Calculated properties

orthorhombic LaNb2Sn2 [Cmcm, #63], no spin / r²SCAN / ΔH_f: -0.43 eV/atom
orthorhombic Cu3O2(PO4) [Cmc2_1, #36] / r²SCAN / ΔH_f: -1.25 eV/atom
MoCd4 [Im-3m], on the lattice of MoIn4 / DFT-LDA / density of states N(E) averaged over approximately E_F ± 0.2 eV: 0.798 states/eV per atom / DOS spin polarization near E_F: -32.35 % / maximum local spin moment: 1.221 μ_B
Zn0.75Ti0.25NiSb [F-43m, #216], randomly mixed alloy / r²SCAN / mean first-shell distance R for Ti–Ni pairs: 2.52 angstrom / mean first-shell distance R for Zn–Ni pairs: 2.56 angstrom
Y5Si3 [Fmmm], Al substituting for Si (10-fold site), 1 in 12 / r²SCAN / substitution energy: 0.70 eV
rhombohedral Sr4Th3ZrN8 [R-3m, #166] / r2SCAN shifted to the HSE06 gap + spin-orbit coupling / calculated absorption onset relative to the band gap: 0.15 eV / direct optical absorption onset E_onset at 10 μm⁻¹: 2.30 eV / direct absorption coefficient at 589 nm: 7.2 per μm / ideal PCE at 0.5 μm absorber thickness (direct transitions only): 28.9 %
orthorhombic Ti3In2Ga [Cmmm, #65] / r²SCAN / absolute value of the nuclear quadrupole coupling constant of gallium: 32.0 MHz / highest nuclear quadrupole resonance frequency of gallium: 16.0 MHz
Cd2SnGeP4 [I-4], (101) surface, ending in half a plane of P over Cd, P and Sn, from the bulk band edges / HSE / valence band maximum below the vacuum level: 5.04 eV
cubic LaReCdH6 [F-43m, #216] / r2SCAN shifted to the HSE06 gap / direct optical absorption onset E_onset at 10 μm⁻¹: 3.01 eV / direct absorption coefficient at 589 nm: 0.00 per μm / ideal PCE at 0.5 μm absorber thickness (direct transitions only): 3.8 %
monoclinic ZrPtS4 [P2/c, #13] / HSE06+D3 / energy relative to the P2/m ordering: -13.59 meV atom⁻¹
Cc Cu2GeS3(010) on Pnma CaTiO3(100) / r2SCAN+rVV10 / work of separation W_sep: 1.10 J/m² / shortest nearest-neighbor distance across the interface: 1.84 angstrom / interfacial dipole energy: 1.37 eV
hexagonal YCo3B2 [P6/mmm, #191], on the lattice of ScCo3B2 / DFT-LDA / density of states N(E) averaged over approximately E_F ± 0.2 eV: 0.510 states/eV per atom / maximum local spin moment: 0.000 μ_B
FeGaAl [Pmmm] / r²SCAN / principal component of the electric field gradient at the gallium site: 16.2 ×10²¹ V/m² / Ga-site field-gradient asymmetry parameter: 0.66 / absolute value of the nuclear quadrupole coupling constant of gallium: 67.2 MHz / highest nuclear quadrupole resonance frequency of gallium: 36.0 MHz
YMg4Ni [Pmma] / r²SCAN / elastic constant C11: 68.8 GPa / elastic constant C12: 50.5 GPa / elastic constant C13: 33.0 GPa / elastic constant C22: 67.2 GPa / elastic constant C23: 38.1 GPa / elastic constant C33: 92.5 GPa
AuAlTe2 [Pccm] / r2SCAN+rVV10 / shear modulus: 11.5 GPa / Young's modulus: 28.9 GPa / Poisson's ratio ν: 0.26 / ρ: 6.42 g/cm3 / incompressibility K: 15.9 GPa / universal anisotropy index A^U: 3.2
trigonal Rb3CaMn2F9 [P-3m1, #164] / r2SCAN+U / effective mass of electrons: 0.51 m₀
Pd3In2Bi2 [R-3m] / HSE / calculated band-gap energy (incl. SOC): 0.00 eV
trigonal Sr3HfTi2O9 [P-3m1, #164], (10-12) surface, terminated by a half-occupied layer of O, with Sr3HfTi2O3 beneath, from the bulk band edges / HSE / surface EA: 3.29 eV
rhombohedral LaNiGa2 [R-3m, #166] / r²SCAN / PDOS(E_F) of lanthanum 5d orbitals per eV per atom of La: 0.80 / PDOS(E_F) of lanthanum 4f orbitals per eV per atom of La: 0.084 / PDOS(E_F) of nickel 3d orbitals per eV per atom of Ni: 0.53 / PDOS(E_F) of gallium 4s orbitals per eV per atom of Ga: 0.028 / PDOS(E_F) of gallium 4p orbitals per eV per atom of Ga: 0.40
germanium-III, substitutional Se dopant (site 1 of 2), 1 in 48 / HSE (remark: doubtful: it includes the strain energy of another functional's geometry) / substitution energy: 1.12 eV
tetragonal YPt7P2 [I4/mmm, #139] / r²SCAN (remark: metallic, and in good metals electrons carry most of the heat) / Pugh's ratio B/G: 4.36 / longitudinal sound velocity: 4.14 km/s / speed of sound (transverse waves): 1.74 km/s / v_m: 1.96 km/s / Debye temperature θ_D: 231 K / minimum lattice thermal conductivity κ_min: 0.66 W/mK
rhombohedral Be3HgS3Se [R3m, #160] / GGA-PBEsol / calculated band gap: 0.30 eV
tetragonal YPd5Tl2 [I4/mmm, #139] / r²SCAN / shear modulus: 25 GPa / Young's modulus: 64 GPa
Sr2IrGe2 [C2/m] / r²SCAN / calculated band-gap energy (incl. SOC): 0.00 eV
trigonal K2GeF6 (potassium germanium fluoride) [P-3m1, #164], Ge self-interstitial / r2SCAN with HSE06 band edges / number of unpaired electrons (q = +4): 0.00 / number of unpaired electrons (q = +3): 1 / number of unpaired electrons (q = +2): 0.00 / number of unpaired electrons (q = 0): 0.00 / number of unpaired electrons (q = -1): 1 / number of unpaired electrons (q = -2): 0.00
Sn4BiSb [Pmmm] / r2SCAN+rVV10 / elastic constant C44: 13.7 GPa / elastic constant C55: 17.2 GPa / elastic constant C66: 18.3 GPa
TiRu2RhAl2 [Cmmm], +1.2% uniaxial strain along [010] / r2SCAN+SOC / average volume per atom: 13.7 Å³/atom
kesterite Ag2ZnGeS4 [I-4], Ge on Zn's site / r2SCAN with HSE06 band edges (remark: further charges may be stable) / charge-state transition level (2+/0) referenced to the VBM: 1.03 eV / charge-state transition level (2+/0) under the CBM: 1.13 eV
cubic SnTe(100)/rhombohedral GeSb2Te4(0001) interface, coincidence cell 2 / r2SCAN+rVV10 / work of separation W_sep: 0.361 J/m² / shortest nearest-neighbor distance across the interface: 3.35 angstrom / interfacial dipole energy: -0.141 eV
orthorhombic CaIrAl [Pnma, #62] / r²SCAN / elastic constant C44: 58.4 GPa / elastic constant C55: 36.8 GPa / elastic constant C66: 35.6 GPa
rhombohedral VFe4AlSi2 [R-3m, #166], (10-11) surface, terminated by a half-occupied layer of Al, with Fe beneath, from the bulk band edges / HSE / surface EA: 2.86 eV
trigonal KTlTaBr6 [P-31c, #163] / r2SCAN+rVV10 / hull distance: 77 meV atom⁻¹ / cohesive energy (E_coh): 3.45 eV/atom / ρ: 4.74 g/cm3 / spin-orbit-corrected formation energy per atom: -1.149 eV/atom